Simulation summary

1. triclinic Ba8PrCr7F40 in P1: r²SCAN+U (remark: 4f moments left out; the magnetic order is undecided) total spin moment 3.00 μB per formula unit
2. trigonal NaCoP2S6 in P312: r²SCAN+rVV10 total spin moment 0.00 μB per formula unit